Q: What does HSE06 hybrid DFT give for ordered Cs<sub>0.5</sub>Rb<sub>0.5</sub>VN<sub>2</sub> (space group #216) (remark: doubtful: the cell and its end members may not have kept one structure)?
A: The mixing energy relative to RbVN<sub>2</sub> and CsVN<sub>2</sub> in the Fd-3m structure is -1.983 meV per atom.